{"formula": "L12 CrNi3", "sg": "Pm-3m", "case": "+1% uniaxial strain along [001]", "xc": "AM05+SOC", "magnetic moment [Bohr magnetons per atom]": 0.54}
{"formula": "RuIn32As7P24", "sg": "P1", "case": "(1-10) surface", "xc": "r2SCAN meta-GGA", "surface energy [J/m2]": 0.63}
{"formula": "Ir3Be–HfSiO4 interface", "xc": "r2SCAN meta-GGA", "remark": "a learned potential made the glass; this method failed a lab check: effective work function on HfO₂", "EWF [eV]": 4.89}
{"formula": "Tl2Cu2SnBr6", "sg": "C2/m", "xc": "r2SCAN+rVV10", "splitting of the top two valence bands [eV]": 0.15}
{"formula": "Nb3Se4", "sg": "#176", "case": "at 300 K", "xc": "r2SCAN meta-GGA", "Λ_median of heat-carrying phonons [nm]": 37, "κ-weighted median phonon speed [km/s]": 2.3, "median lifetime of the phonons responsible for heat conduction [ps]": 16}
{"formula": "TaNbRe4Mo2", "sg": "#115", "xc": "PET-OMat-S (machine-learned potential)", "V/N [Å³/atom]": 15.9}
{"formula": "Y2Ni2Sn", "sg": "#71", "xc": "r2SCAN meta-GGA", "superconducting gap Δ [meV]": 0.039, "London penetration depth λL [nm]": 64, "superconducting coherence length [nm]": 1500, "electronic heat capacity coefficient renormalised by electron-phonon coupling [mJ/(K² mol of formula units)]": 11, "N(EF) for both spins [per eV per atom]": 0.64, "Drude plasma frequency [eV]": 3.6}
{"formula": "BaCoBr4", "sg": "#141", "xc": "HSE06 hybrid DFT", "magnitude of the largest Co magnetic moment within atomic spheres [Bohr magnetons]": 2.62}
{"formula": "Sr2NiIrO6", "sg": "P1", "xc": "GW (G₀W₀@r2SCAN)", "theoretical smallest valence-to-conduction band separation at the same k-point [eV]": 1.43, "quasiparticle weight at the valence band maximum": 0.63, "quasiparticle weight at the conduction band minimum": 0.68}
{"formula": "MgCoO2", "sg": "#11", "xc": "r2SCAN+U", "r.m.s. amplitude of vibration of magnesium parallel to the a axis at 298 K [Å]": 0.066, "√⟨u_b²⟩ of Mg at 298 K [Å]": 0.065, "u_rms of Mg along c at 298 K [Å]": 0.065, "r.m.s. amplitude of vibration of cobalt parallel to the a axis at 298 K [Å]": 0.065, "√⟨u_b²⟩ of Co at 298 K [Å]": 0.063, "u_rms of Co along c at 298 K [Å]": 0.063}
{"formula": "AuAg2Sn", "sg": "#123", "case": "neutral vacant Ag site, 32-atom cell", "xc": "mBEEF", "DOS near EF (about ±0.4 eV) [states/eV per atom]": 0.315}
{"formula": "CrTe5", "sg": "#2", "xc": "r2SCAN+rVV10", "monolayer ionization potential [eV]": 5.07, "ΔE_vac across an isolated layer [eV]": 0.00, "theoretical bandgap difference ΔEg (isolated layer minus bulk crystal) [eV]": 0.00, "net sheet magnetisation of a free-standing layer [μB per nm²]": 0, "E_exf [meV/Å²]": 19.2}
{"formula": "Ta2Mn4Al3C3", "sg": "#63", "xc": "r2SCAN meta-GGA", "shear modulus μ [GPa]": 127, "elastic modulus [GPa]": 297}
{"formula": "CuAs2O6", "sg": "#12", "case": "at 600 K", "xc": "r2SCAN meta-GGA", "cubic anharmonic force as a percentage of the harmonic force at classical thermal displacements": 16, "percentage share of four-phonon interactions in the scattering of heat-conducting phonons": 14, "tunnelling contribution as a percentage of thermal conductivity": 7}
{"formula": "V2Rh3Cu", "sg": "#65", "xc": "r2SCAN meta-GGA", "V 3d PDOS at EF (states/eV/V atom)": 0.92, "Rh 4d PDOS at EF (states/eV/Rh atom)": 0.40, "Cu 3d PDOS at EF (states/eV/Cu atom)": 0.15}
{"formula": "K3AcU2O9", "sg": "#164", "xc": "r2SCAN meta-GGA", "average Bader volume per K atom [Å³]": 19.8, "average Bader volume per Ac atom [Å³]": 21.8, "average Bader volume per U atom [Å³]": 14.3, "average Bader volume per O atom [Å³]": 16.6}